Calculated properties

## monoclinic HfSe3(10-1) on a monoclinic Mg3P2O8(011) substrate
r2SCAN+rVV10 results
work of separation W_sep: 0.35 J m-2
minimum interfacial distance: 2.22 Å
interface dipole potential step ΔV: -0.03 eV

## tetragonal Sr4P2O(001) on a cubic CaO(100) substrate
r2SCAN+rVV10 results
work of separation W_sep: 0.64 J m-2
minimum interfacial distance: 2.55 Å
interface dipole potential step ΔV: 1.07 eV

## NiAl(110) on Ti-ended Ti2AlC(0001) (211 MAX structure)
r2SCAN+rVV10 results
work of separation W_sep: 4.19 J m-2
work of adhesion (capped at twice the metal surface energy): 4.00 J m-2
equilibrium contact angle: 0 deg
interface distance d_int: 2.28 Å

## L12 TmIn3(100) on a rhombohedral CuAlO2(01-12) substrate
r2SCAN+rVV10 results
remark: this method failed a lab check: work of separation
work of separation W_sep: 1.21 J m-2

## cubic SiGe(110) on a trigonal Ag2BaS2(0001) substrate
r2SCAN+rVV10 results
work of separation W_sep: 1.00 J m-2
minimum interfacial distance: 2.21 Å

## cubic AlAs(110) on a rhombohedral AlF3(10-14) substrate
r2SCAN+rVV10 results
work of separation W_sep: 0.91 J m-2
minimum interfacial distance: 1.80 Å
interface dipole potential step ΔV: -1.38 eV

## H-phase Ti2AlN(0001) on a tetragonal TaAs(101) substrate
r2SCAN+rVV10 results
work of separation W_sep: 4.14 J m-2
minimum interfacial distance: 2.36 Å
contact potential difference: 0.22 eV

## Ir(111) on C-ended WC(0001) (tungsten carbide structure)
r2SCAN+rVV10 results
remark: this method failed its lab check
work of separation W_sep: 5.67 J m-2
work of adhesion (capped at twice the metal surface energy): 5.67 J m-2
equilibrium contact angle: 18 deg

## Sn(100)/SiO2(100) (rutile structure)
r2SCAN+rVV10 results
remark: this method failed a lab check: a work of adhesion's change between two substrates
work of separation W_sep: 0.270 J m-2
work of adhesion (capped at twice the metal surface energy): 0.265 J m-2
equilibrium contact angle: 124 deg
expt.: Sn on SiO2: work of adhesion 0.253 J/m² (505 K, liquid metal, in ultrahigh vacuum, sessile drop)

## cubic NaBr(100) on a rhombohedral LiRhO2(10-14) substrate
r2SCAN+rVV10 results
work of separation W_sep: 0.560 J m-2
minimum interfacial distance: 2.72 Å
interface dipole potential step ΔV: -0.428 eV

## tetragonal Ga2AsP(100) [zincblende (110)] on a tetragonal CuGaSe2(110) substrate
r2SCAN+rVV10 results
work of separation W_sep: 1.56 J m-2
minimum interfacial distance: 2.21 Å
interface dipole potential step ΔV: -0.0373 eV

## rhombohedral MoS2(0001) on a C-type Lu2Si2O7(110) substrate
r2SCAN+rVV10 results
work of separation W_sep: 0.35 J m-2
minimum interfacial distance: 2.89 Å
interface dipole potential step ΔV: -0.13 eV

## cubic BaO(100) on a cubic PbTiO3(100) substrate
r2SCAN+rVV10 results
work of separation W_sep: 2.94 J m-2
minimum interfacial distance: 1.96 Å
interface dipole potential step ΔV: -2.58 eV

## Fm-3m Au(111) on P21/c TaON(100)
r2SCAN+rVV10 results
remark: this method failed a lab check: work of separation
work of separation W_sep: 0.790 J m-2

## orthorhombic Y3Ge5(011) on a tetragonal CdSnP2(100) substrate
r2SCAN+rVV10 results
remark: this method failed a lab check: work of separation
work of separation W_sep: 1.27 J m-2

## Rh(111) on BaWO4(001) (scheelite structure)
r2SCAN+rVV10 results
remark: this method failed a lab check: a work of adhesion's change between two substrates
work of separation W_sep: 0.85 J m-2
work of adhesion (capped at twice the metal surface energy): 0.85 J m-2
equilibrium contact angle: 133 deg

## I4/mmm Bi2O2Te(103) on R-3 Ba2BiSbO6(11-20)
r2SCAN+rVV10 results
work of separation W_sep: 0.778 J m-2
minimum interfacial distance: 2.28 Å
interface dipole potential step ΔV: 0.688 eV

## B2 SmRh(110) on a rhombohedral Ga7Te10(01-12) substrate
r2SCAN+rVV10 results
remark: this method failed a lab check: work of separation
work of separation W_sep: 1.84 J m-2

## Pd(111)/C-terminated MoC(0001) (tungsten carbide type)
r2SCAN+rVV10 results
work of separation W_sep: 4.93 J m-2
work of adhesion (capped at twice the metal surface energy): 3.78 J m-2
equilibrium contact angle: 0 deg
interface distance d_int: 1.52 Å

## hexagonal Ta5N6(0001) on a body-centered cubic W(111) substrate
r2SCAN+rVV10 results
work of separation W_sep: 3.66 J m-2
minimum interfacial distance: 2.09 Å
contact potential difference: -0.273 eV

## hexagonal MoTe2(0001) on a rhombohedral RbLaSe2(11-20) substrate
r2SCAN+rVV10 results
work of separation W_sep: 0.33 J m-2
minimum interfacial distance: 3.48 Å
interface dipole potential step ΔV: 0.34 eV

## trirutile ZnSb2O6(100) on a monoclinic NiWO4(010) substrate
r2SCAN+rVV10 results
work of separation W_sep: 0.83 J m-2
minimum interfacial distance: 1.93 Å
interface dipole potential step ΔV: 0.83 eV

## hexagonal TaSi2(10-10) on a Fe2P-type Pd2Si(10-10) substrate
r2SCAN+rVV10 results
work of separation W_sep: 3.34 J m-2
minimum interfacial distance: 2.26 Å
contact potential difference: -1.00 eV

## hexagonal C(0001) on a trigonal SnSe2(0001) substrate
r2SCAN+rVV10 results
remark: this method failed a lab check: work of separation
work of separation W_sep: 0.301 J m-2

## Ccce AuSn4(001) on P63/mmc C(0001)
r2SCAN+rVV10 results
work of separation W_sep: 0.28 J m-2
minimum interfacial distance: 3.58 Å
contact potential difference: 0.09 eV

## Pmmn Ag3Sn(100) on Fm-3m Ca(111)
r2SCAN+rVV10 results
work of separation W_sep: 1.69 J m-2
minimum interfacial distance: 2.92 Å
contact potential difference: 1.43 eV

## tetragonal Sr4P2O(101) on a rhombohedral Bi2Te2S(0001) substrate
r2SCAN+rVV10 results
work of separation W_sep: 0.60 J m-2
minimum interfacial distance: 2.52 Å

## body-centered cubic Nb(100) on an orthorhombic Al2TiO5(011) substrate
r2SCAN+rVV10 results
remark: this method failed a lab check: work of separation
work of separation W_sep: 1.52 J m-2

## Pm-3m PaIr3(100) on Pm-3m SrTiO3(100)
r2SCAN+rVV10 results
remark: this method failed a lab check: work of separation
work of separation W_sep: 2.88 J m-2

## cubic ScS(100) on a hexagonal Ti2AlC(0001) substrate
r2SCAN+rVV10 results
work of separation W_sep: 2.58 J m-2
minimum interfacial distance: 2.54 Å
contact potential difference: -2.03 eV

## rhombohedral PtTe(0001) on a ζ-Fe2N-type W2C(101) substrate
r2SCAN+rVV10 results
work of separation W_sep: 2.24 J m-2
minimum interfacial distance: 2.65 Å
contact potential difference: 0.541 eV

## R-3m PdCoO2(0001) on C2/c Pd5B2(100)
r2SCAN+rVV10 results
work of separation W_sep: 4.29 J m-2
minimum interfacial distance: 2.07 Å
contact potential difference: -0.31 eV